magnesium telluride (MgTe) (F-43m, cubic), +1.6% biaxial (001) strain at constant perpendicular cell length / PBEsol / low-frequency dielectric constant 8.1; vs lab value: unstrained MgTe (β, wurtzite, P63mc): static permittivity 6.1
C24H16F4N2O4 (P-1) / HSE06 / theoretical bandgap energy 4.06 eV
Sn substituting for Ga or In at the In<sub>0.25</sub>Ga<sub>0.75</sub>As/GaAs(001) interface, 1.56·10¹⁴ at./cm² / r2SCAN / energy for Ga-site substitution in the In<sub>0.25</sub>Ga<sub>0.75</sub>As interior with respect to the main interfacial site -0.07 eV
Fe2CrMn (Fm-3m) / r2SCAN (remark: doubtful) / θ<sub>D</sub> from elastic constants 309.7 K
wurtzite-derived Zn<sub>2</sub>PN<sub>3</sub> / r2SCAN+rVV10 / ΔE<sub>f</sub> -0.60 eV per atom
KTaO3/LaScO3 on LaScO3(001) / a dielectric-dependent hybrid + spin-orbit coupling (remark: this method failed a lab check: barrier for electrons) / conduction-band edge of LaScO<sub>3</sub> above that of KTaO<sub>3</sub> 2.461 eV
HgMoCl<sub>5</sub> (P-1, triclinic) / r2SCAN+U+rVV10 / average Bader charge of Hg 0.87 e / average Bader charge of Mo 1.72 e / average Bader charge of Cl -0.52 e
AgCrF6 (P-1) / r2SCAN+U / VB effective density of states at 300 K 3.3e+20 per cm³ / E(VB) − E(VB−1) in the spin channel of the valence-band maximum 0.18 eV / energy spacing ΔE between the α- and β-spin valence-band tops 0.40 eV
RbBaAsS<sub>4</sub> (P2<sub>1</sub>/m, monoclinic) / HSE06 / theoretical smallest valence-to-conduction band separation at the same k-point 2.92 eV / theoretical band gap with SOC 2.92 eV
beryllium ferrite (BeFe<sub>2</sub>O<sub>4</sub>) (Pnma, orthorhombic), (111)-oriented surface / r2SCAN+U (remark: may be polar) / surface energy σ 1.54 J/m2
SnSiS<sub>3</sub> (P2<sub>1</sub>/c, monoclinic) / r2SCAN and r2SCAN+rVV10 / electronic contribution to the dielectric constant 6.40 / ionic part of the relative permittivity 11.4 / real part of the refractive index 2.53 / double refraction 0.310 / below-bandgap Fresnel reflectance 0.188 / electronic polarizability α<sub>e</sub> 18.5 Å³ per formula unit
ordered Mg<sub>0.5</sub>Hg<sub>0.25</sub>Cd<sub>0.25</sub>S (I-42m, tetragonal), S vacancy defect (v<sub>S</sub>), under the most favorable growth conditions for the defect / r2SCAN with HSE06 band edges (remark: further charges may be stable) / defect formation energy at mid-gap 2.12 eV
YWN3 (Ama2), (100) surface, ending in YWN3 over YWN3 / r2SCAN / displacement of surface yttrium atoms away from the middle of the slab -0.14 Å / displacement of surface tungsten atoms away from the middle of the slab -0.16 Å
Ba<sub>2</sub>TmMoO<sub>6</sub> (I4/mmm, tetragonal) / r2SCAN+U / ΔE<sub>f</sub> -3.14 eV per atom
Au(111)/calcite-type CaCO<sub>3</sub>(10−14) stack / r2SCAN+rVV10 with HSE06 band edges / n-type barrier height 4.40 eV
Pd<sub>5</sub>Au (C2/m, monoclinic) / r2SCAN / second-order elastic constant C<sub>44</sub> 40.6 GPa / second-order elastic constant C<sub>55</sub> 41.3 GPa / second-order elastic constant C<sub>66</sub> 56.6 GPa / second-order elastic constant C<sub>15</sub> 18.6 GPa / second-order elastic constant C<sub>25</sub> -19.2 GPa / second-order elastic constant C<sub>35</sub> 0.4 GPa
Li<sub>2</sub>P<sub>2</sub>S<sub>6</sub> (C2/m, monoclinic) / r2SCAN / pressure derivative of the band gap -26.6 meV/GPa / theoretical band gap volume deformation potential 0.47 eV / theoretical volume deformation potential of the minimum direct band gap 0.10 eV / B 17.7 GPa
Au<sub>3</sub>F<sub>8</sub> (P2<sub>1</sub>/c, monoclinic) / r2SCAN+rVV10 shifted to the HSE06 gap / real part of the refractive index at 589 nm with the electric field 9° off the a axis 1.71 / refractive index n for 589 nm light polarised almost normal to the a–b plane 2.02 / index of refraction along b at a wavelength of 589 nm 2.10
Ag<sub>2</sub>Au<sub>9</sub>Ga (P4/mmm, tetragonal) / r2SCAN / ΔE<sub>f</sub> -0.05 eV per atom
Sr2CoGe2O7 (P-421m) / r2SCAN+U / m<sub>e</sub>* in the ab plane 0.44 m_e / conduction-band effective mass along c 0.44 m_e
Ba<sub>2</sub>GeSe<sub>4</sub> (P2<sub>1</sub>/m, monoclinic) / PBEsol / harmonic mean of the directional hole effective masses 0.362 m_e
HfPdNiAl (P63mc) / optPBE-vdW / mean atomic volume 15.9 Å^3/atom
NaCuHfSe<sub>3</sub> (Pnma, orthorhombic) / r2SCAN / modulus of elasticity in shear 19 GPa / Young's modulus 48 GPa
BiInS2 (C2/m) / r2SCAN + spin-orbit coupling (remark: The undoped crystal's own electrons and holes change the coefficient by 10 μV/K or more up to 10²⁰ per cm³ at 300 K, up to 10²⁰ at 600 K and up to 10²⁰ at 900 K, and the second set's often at heavier doping and lower temperature too. Those values hang on the overlap, and on giving electrons and holes the same relaxation time. r2SCAN can close a real gap. HSE06 gives these bands no gap) / σ<sub>3</sub>/τ (undoped, 300 K) 8.7 ×10¹⁸ per Ω m s / σ<sub>3</sub>/τ (undoped, 600 K) 9.5 ×10¹⁸ per Ω m s / σ<sub>3</sub>/τ (undoped, 900 K) 11 ×10¹⁸ per Ω m s